Computed values

Q: What does r2SCAN shifted to the HSE06 gap give for Gd5AgS8 (No. 82)?
A: The calculated onset energy in excess of the band gap E_g is 0.44 eV, the threshold energy for direct absorption of 10 per micrometer is 3.11 eV, the absorption coefficient at 589 nm from direct transitions is 0.00 per μm and the ideal solar cell efficiency for a 0.5 μm thick absorber with direct absorption only is 5.9 %.

Q: What does r2SCAN+rVV10 shifted to the HSE06 gap give for KIn2UCl8 (P2/m)?
A: The calculated onset energy in excess of the band gap E_g is 0.01 eV, the threshold energy for direct absorption of 10 per micrometer is 1.31 eV, the absorption coefficient at 589 nm from direct transitions is 7.9 per μm and the ideal solar cell efficiency for a 0.5 μm thick absorber with direct absorption only is 31.7 %.

Task: estimate the r2SCAN+U shifted to the HSE06 gap result for AgCrO2F2 (No. 11).
Answer: calculated onset energy in excess of the band gap E_g 0.12 eV, threshold energy for direct absorption of 10 per micrometer 1.95 eV and ideal solar cell efficiency for a 0.5 μm thick absorber with direct absorption only 23.1 %

Q: What does r2SCAN+U+rVV10 shifted to the HSE06 gap give for CsNiRuBr6 (No. 149)?
A: The calculated onset energy in excess of the band gap E_g is 0.11 eV, the threshold energy for direct absorption of 10 per micrometer is 3.39 eV, the absorption coefficient at 589 nm from direct transitions is 2.0 per μm and the ideal solar cell efficiency for a 0.5 μm thick absorber with direct absorption only is 14.1 %.

Q: What does r2SCAN shifted to the HSE06 gap give for Na2Hg2IrO6 (C2/m)?
A: The calculated onset energy in excess of the band gap E_g is 0.05 eV, the threshold energy for direct absorption of 10 per micrometer is 2.13 eV and the ideal solar cell efficiency for a 0.5 μm thick absorber with direct absorption only is 18.7 %.

Q: What does r2SCAN+rVV10 shifted to the HSE06 gap give for TiP2S8 (No. 118)?
A: The calculated onset energy in excess of the band gap E_g is 0.19 eV, the threshold energy for direct absorption of 10 per micrometer is 3.21 eV, the absorption coefficient at 589 nm from direct transitions is 0.096 per μm and the ideal solar cell efficiency for a 0.5 μm thick absorber with direct absorption only is 16.6 %.

Task: estimate the r2SCAN shifted to the HSE06 gap result for CeNbN3 (P21/m).
Answer: calculated onset energy in excess of the band gap E_g 0.10 eV, threshold energy for direct absorption of 10 per micrometer 2.32 eV, absorption coefficient at 589 nm from direct transitions 0.00 per μm and ideal solar cell efficiency for a 0.5 μm thick absorber with direct absorption only 18.1 %

Q: What does r2SCAN+rVV10 shifted to the HSE06 gap give for CsTlAgBr6 (No. 5)?
A: The calculated onset energy in excess of the band gap E_g is 0.09 eV, the threshold energy for direct absorption of 10 per micrometer is 1.32 eV, the absorption coefficient at 589 nm from direct transitions is 14 per μm and the ideal solar cell efficiency for a 0.5 μm thick absorber with direct absorption only is 19.5 %.

Q: What does r2SCAN+rVV10 shifted to the HSE06 gap give for InSeF (C2/m)?
A: The calculated onset energy in excess of the band gap E_g is 0.50 eV, the threshold energy for direct absorption of 10 per micrometer is 3.52 eV, the absorption coefficient at 589 nm from direct transitions is 0.00 per μm and the ideal solar cell efficiency for a 0.5 μm thick absorber with direct absorption only is 11.5 %.

Task: estimate the r2SCAN shifted to the HSE06 gap result for CuScSnSe3 (No. 63).
Answer: calculated onset energy in excess of the band gap E_g 0.59 eV, threshold energy for direct absorption of 10 per micrometer 2.43 eV, absorption coefficient at 589 nm from direct transitions 3.5 per μm and ideal solar cell efficiency for a 0.5 μm thick absorber with direct absorption only 16.1 %

Task: estimate the r2SCAN+U shifted to the HSE06 gap result for La2MoO5 (No. 87).
Answer: calculated onset energy in excess of the band gap E_g 0.11 eV, threshold energy for direct absorption of 10 per micrometer 1.78 eV, absorption coefficient at 589 nm from direct transitions 0.065 per μm and ideal solar cell efficiency for a 0.5 μm thick absorber with direct absorption only 16.7 %

Q: What does r2SCAN+rVV10 shifted to the HSE06 gap give for Ca2MgBi2 (No. 36)?
A: The calculated onset energy in excess of the band gap E_g is 0.57 eV, the threshold energy for direct absorption of 10 per micrometer is 2.08 eV, the absorption coefficient at 589 nm from direct transitions is 11 per μm and the ideal solar cell efficiency for a 0.5 μm thick absorber with direct absorption only is 15.8 %.

Task: estimate the r2SCAN shifted to the HSE06 gap result for PrSeF (No. 129) (remark: 4f levels left out).
Answer: calculated onset energy in excess of the band gap E_g 0.38 eV, threshold energy for direct absorption of 10 per micrometer 3.81 eV, absorption coefficient at 589 nm from direct transitions 0.80 per μm and ideal solar cell efficiency for a 0.5 μm thick absorber with direct absorption only 17.1 %

Q: What does r2SCAN+U shifted to the HSE06 gap give for Mn7SbO8(AsO4) (Imma)?
A: The calculated onset energy in excess of the band gap E_g is 1.03 eV, the threshold energy for direct absorption of 10 per micrometer is 4.69 eV, the absorption coefficient at 589 nm from direct transitions is 0.00 per μm and the ideal solar cell efficiency for a 0.5 μm thick absorber with direct absorption only is 5.2 %.

Q: What does r2SCAN shifted to the HSE06 gap give for EuI3O9 (No. 14)?
A: The calculated onset energy in excess of the band gap E_g is 0.03 eV, the threshold energy for direct absorption of 10 per micrometer is 2.81 eV, the absorption coefficient at 589 nm from direct transitions is 0.00 per μm and the ideal solar cell efficiency for a 0.5 μm thick absorber with direct absorption only is 8.5 %.

Task: estimate the r2SCAN+rVV10 shifted to the HSE06 gap result for AlSn4Se6 (No. 1).
Answer: calculated onset energy in excess of the band gap E_g 0.42 eV, threshold energy for direct absorption of 10 per micrometer 1.98 eV, absorption coefficient at 589 nm from direct transitions 16 per μm and ideal solar cell efficiency for a 0.5 μm thick absorber with direct absorption only 19.7 %

Task: estimate the r2SCAN shifted to the HSE06 gap result for Pr4O3Br4 (No. 25) (remark: 4f levels left out).
Answer: calculated onset energy in excess of the band gap E_g 0.46 eV, threshold energy for direct absorption of 10 per micrometer 2.02 eV, absorption coefficient at 589 nm from direct transitions 11 per μm and ideal solar cell efficiency for a 0.5 μm thick absorber with direct absorption only 18.7 %

Q: What does r2SCAN shifted to the HSE06 gap give for NaLi2YBi2 (No. 164)?
A: The calculated onset energy in excess of the band gap E_g is 0.96 eV, the threshold energy for direct absorption of 10 per micrometer is 1.55 eV, the absorption coefficient at 589 nm from direct transitions is 47 per μm and the ideal solar cell efficiency for a 0.5 μm thick absorber with direct absorption only is 1.1 %.

Q: What does r2SCAN+U+rVV10 shifted to the HSE06 gap give for K2VBr4Cl2 (C2/m)?
A: The calculated onset energy in excess of the band gap E_g is 0.33 eV, the threshold energy for direct absorption of 10 per micrometer is 2.30 eV, the absorption coefficient at 589 nm from direct transitions is 0.77 per μm and the ideal solar cell efficiency for a 0.5 μm thick absorber with direct absorption only is 17.6 %.

Task: estimate the r2SCAN+rVV10 shifted to the HSE06 gap result for CrAsS4 (No. 12).
Answer: calculated onset energy in excess of the band gap E_g 0.09 eV, threshold energy for direct absorption of 10 per micrometer 1.59 eV, absorption coefficient at 589 nm from direct transitions 33 per μm and ideal solar cell efficiency for a 0.5 μm thick absorber with direct absorption only 18.9 %

Q: What does r2SCAN shifted to the HSE06 gap give for HoBe3As3 (No. 148) (remark: 4f levels left out)?
A: The calculated onset energy in excess of the band gap E_g is 0.90 eV, the threshold energy for direct absorption of 10 per micrometer is 2.16 eV, the absorption coefficient at 589 nm from direct transitions is 7.8 per μm and the ideal solar cell efficiency for a 0.5 μm thick absorber with direct absorption only is 9.9 %.

Q: What does r2SCAN shifted to the HSE06 gap give for CaNb3O6 (No. 71)?
A: The calculated onset energy in excess of the band gap E_g is 0.10 eV, the threshold energy for direct absorption of 10 per micrometer is 0.72 eV, the absorption coefficient at 589 nm from direct transitions is 19 per μm and the ideal solar cell efficiency for a 0.5 μm thick absorber with direct absorption only is 12.7 %.

Q: What does r2SCAN shifted to the HSE06 gap give for Mg2In3VS8 (No. 166)?
A: The calculated onset energy in excess of the band gap E_g is 0.24 eV, the threshold energy for direct absorption of 10 per micrometer is 2.83 eV, the absorption coefficient at 589 nm from direct transitions is 0.072 per μm and the ideal solar cell efficiency for a 0.5 μm thick absorber with direct absorption only is 11.9 %.

Task: estimate the r2SCAN+U shifted to the HSE06 gap result for PbFeO4 (No. 13).
Answer: calculated onset energy in excess of the band gap E_g 0.17 eV, threshold energy for direct absorption of 10 per micrometer 1.97 eV, absorption coefficient at 589 nm from direct transitions 17 per μm and ideal solar cell efficiency for a 0.5 μm thick absorber with direct absorption only 29.1 %

Q: What does r2SCAN+U shifted to the HSE06 gap give for CrNpMoO6 (No. 163)?
A: The calculated onset energy in excess of the band gap E_g is 0.13 eV, the threshold energy for direct absorption of 10 per micrometer is 1.78 eV, the absorption coefficient at 589 nm from direct transitions is 21 per μm and the ideal solar cell efficiency for a 0.5 μm thick absorber with direct absorption only is 26.9 %.

Task: estimate the r2SCAN shifted to the HSE06 gap+SOC result for RaThSb2 (R-3m).
Answer: calculated onset energy in excess of the band gap E_g 0.39 eV, threshold energy for direct absorption of 10 per micrometer 1.23 eV, absorption coefficient at 589 nm from direct transitions 33 per μm and ideal solar cell efficiency for a 0.5 μm thick absorber with direct absorption only 0.8 %

Task: estimate the r2SCAN shifted to the HSE06 gap result for Tl2Ca3O6 (Pbam).
Answer: calculated onset energy in excess of the band gap E_g 0.67 eV, threshold energy for direct absorption of 10 per micrometer 3.16 eV, absorption coefficient at 589 nm from direct transitions 0.17 per μm and ideal solar cell efficiency for a 0.5 μm thick absorber with direct absorption only 11.9 %

Task: estimate the r2SCAN shifted to the HSE06 gap result for BaPuO2N (No. 123).
Answer: calculated onset energy in excess of the band gap E_g 0.81 eV, threshold energy for direct absorption of 10 per micrometer 3.33 eV, absorption coefficient at 589 nm from direct transitions 0.00 per μm and ideal solar cell efficiency for a 0.5 μm thick absorber with direct absorption only 4.0 %

Q: What does r2SCAN+rVV10 shifted to the HSE06 gap give for Sn2S3 (No. 11)?
A: The calculated onset energy in excess of the band gap E_g is 0.26 eV, the threshold energy for direct absorption of 10 per micrometer is 2.01 eV, the absorption coefficient at 589 nm from direct transitions is 14 per μm and the ideal solar cell efficiency for a 0.5 μm thick absorber with direct absorption only is 23.3 %.

Q: What does r2SCAN+U shifted to the HSE06 gap give for LiWO3 (C2/m)?
A: The calculated onset energy in excess of the band gap E_g is 0.10 eV, the threshold energy for direct absorption of 10 per micrometer is 2.62 eV, the absorption coefficient at 589 nm from direct transitions is 0.00 per μm and the ideal solar cell efficiency for a 0.5 μm thick absorber with direct absorption only is 15.0 %.

Task: estimate the r2SCAN+rVV10 shifted to the HSE06 gap result for Tl2Ca2USe6 (No. 12).
Answer: calculated onset energy in excess of the band gap E_g 0.49 eV, threshold energy for direct absorption of 10 per micrometer 2.67 eV, absorption coefficient at 589 nm from direct transitions 0.22 per μm and ideal solar cell efficiency for a 0.5 μm thick absorber with direct absorption only 13.5 %

Q: What does r2SCAN shifted to the HSE06 gap+SOC give for Bi4MgS7 (No. 8)?
A: The calculated onset energy in excess of the band gap E_g is 0.08 eV, the threshold energy for direct absorption of 10 per micrometer is 1.80 eV, the absorption coefficient at 589 nm from direct transitions is 21 per μm and the ideal solar cell efficiency for a 0.5 μm thick absorber with direct absorption only is 28.0 %.